Co5Cu (space group P-6m2) by GGA-PBEsol -> conventional cell volume (6 atoms) 63.00 Å³
MgZrO3 (space group R3c) by PET-OMat-S (machine-learned potential) -> conventional cell volume (hexagonal axes) 353.8 Å³, number of formula units Z 6
BiSbV2O8 (space group Imm2, #44) by PBE+U -> conventional cell volume (Z = 2) 297.4 Å³
PbBi (space group P-6m2) by PET-MAD-S 1.6 (machine-learned potential) -> conventional cell volume 63.36 Å³, number of atoms in the cell 2, volume per atom 31.68 Å³